Simulation summary

Calculations on Ba2Sr2Y2Cu6O13 in Fmm2 (at 300 K) with r2SCAN meta-GGA yield a lattice thermal conductivity within one 100 nm grain (a) of 2.4 W/(m K), a lattice thermal conductivity within one 100 nm grain (b) of 2.3 W/(m K) and a lattice thermal conductivity within one 100 nm grain (c) of 0.90 W/(m K).
With r²SCAN+U, we obtain for VTa<sub>2</sub>Mg<sub>2</sub>O<sub>8</sub> in C2/c (600 K) a lattice thermal conductivity within one 100 nm grain (a) of 1.9 W/(m K), a lattice thermal conductivity within one 100 nm grain (b) of 2.5 W/(m K) and a lattice thermal conductivity within one 100 nm grain (c) of 3.0 W/(m K).
Calculations on ZnNiScO4 in C2/c (at 300 K) with r²SCAN+U yield a lattice thermal conductivity within one 100 nm grain (a) of 8.4 W/(m K), a lattice thermal conductivity within one 100 nm grain (b) of 7.3 W/(m K) and a lattice thermal conductivity within one 100 nm grain (c) of 6.5 W/(m K).
Calculations on IrNiF<sub>6</sub> in R-3 (600 K) with r²SCAN+U yield a lattice thermal conductivity within one 100 nm grain (a) of 3.7 W/(m K), a lattice thermal conductivity within one 100 nm grain (b) of 3.7 W/(m K) and a lattice thermal conductivity within one 100 nm grain (c) of 4.9 W/(m K).
Calculations on HfO<sub>2</sub> in Pmn2<sub>1</sub> (300 K) with r2SCAN meta-GGA yield a lattice thermal conductivity within one 100 nm grain (a) of 8.4 W/(m K), a lattice thermal conductivity within one 100 nm grain (b) of 6.4 W/(m K) and a lattice thermal conductivity within one 100 nm grain (c) of 8.4 W/(m K).
With r2SCAN meta-GGA, we obtain for Y<sub>3</sub>NdS<sub>6</sub> in P2<sub>1</sub>/m (300 K) a lattice thermal conductivity within one 100 nm grain (a) of 1.6 W/(m K), a lattice thermal conductivity within one 100 nm grain (b) of 3.4 W/(m K) and a lattice thermal conductivity within one 100 nm grain (c) of 2.0 W/(m K).
With r²SCAN+U+rVV10, we obtain for CrCsCl<sub>3</sub> in C2/c (300 K) a lattice thermal conductivity within one 100 nm grain (a) of 0.55 W/(m K), a lattice thermal conductivity within one 100 nm grain (b) of 0.50 W/(m K) and a lattice thermal conductivity within one 100 nm grain (c) of 1.1 W/(m K).
Calculations on NbSbO<sub>4</sub> in Pna2<sub>1</sub> (300 K) with r2SCAN meta-GGA yield a lattice thermal conductivity within one 100 nm grain (a) of 2.1 W/(m K), a lattice thermal conductivity within one 100 nm grain (b) of 1.4 W/(m K) and a lattice thermal conductivity within one 100 nm grain (c) of 1.9 W/(m K).
With r2SCAN meta-GGA, we obtain for ZnMgCaF<sub>6</sub> in P-31c (300 K) a lattice thermal conductivity within one 100 nm grain (a) of 4.4 W/(m K), a lattice thermal conductivity within one 100 nm grain (b) of 4.4 W/(m K) and a lattice thermal conductivity within one 100 nm grain (c) of 3.3 W/(m K).
With r²SCAN+rVV10, we obtain for MnBa<sub>2</sub>Te<sub>3</sub> in Pnma (300 K) a lattice thermal conductivity within one 100 nm grain (a) of 0.94 W/(m K), a lattice thermal conductivity within one 100 nm grain (b) of 1.5 W/(m K) and a lattice thermal conductivity within one 100 nm grain (c) of 0.84 W/(m K).
Calculations on SrIn2P2 in P63/mmc (at 300 K) with r²SCAN+rVV10 yield a lattice thermal conductivity within one 100 nm grain (a) of 4.8 W/(m K), a lattice thermal conductivity within one 100 nm grain (b) of 4.8 W/(m K) and a lattice thermal conductivity within one 100 nm grain (c) of 2.9 W/(m K).
With r²SCAN+U, we obtain for IrScMnO<sub>6</sub> in P-31c (600 K) (remark: metallic, and in good metals electrons carry most of the heat; the lattice part leaves out scattering by electrons, so may be too high) a lattice thermal conductivity within one 100 nm grain (a) of 3.1 W/(m K), a lattice thermal conductivity within one 100 nm grain (b) of 3.1 W/(m K) and a lattice thermal conductivity within one 100 nm grain (c) of 2.8 W/(m K).
Calculations on Mo2Te3Se in P3m1 (at 600 K) with r²SCAN+rVV10 yield a lattice thermal conductivity within one 100 nm grain (a) of 8.6 W/(m K), a lattice thermal conductivity within one 100 nm grain (b) of 8.6 W/(m K) and a lattice thermal conductivity within one 100 nm grain (c) of 0.37 W/(m K).
With r2SCAN meta-GGA, we obtain for perovskite MgNaF<sub>3</sub> in Pnma (300 K) a lattice thermal conductivity within one 100 nm grain (a) of 3.1 W/(m K), a lattice thermal conductivity within one 100 nm grain (b) of 3.4 W/(m K) and a lattice thermal conductivity within one 100 nm grain (c) of 3.3 W/(m K).
With r2SCAN meta-GGA, we obtain for Ga2GeO4 in Ama2 (at 300 K) a lattice thermal conductivity within one 100 nm grain (a) of 2.4 W/(m K), a lattice thermal conductivity within one 100 nm grain (b) of 2.5 W/(m K) and a lattice thermal conductivity within one 100 nm grain (c) of 4.1 W/(m K).
Calculations on MnInO3 in P63cm (at 600 K) with r²SCAN+U yield a lattice thermal conductivity within one 100 nm grain (a) of 2.3 W/(m K), a lattice thermal conductivity within one 100 nm grain (b) of 2.3 W/(m K) and a lattice thermal conductivity within one 100 nm grain (c) of 2.8 W/(m K).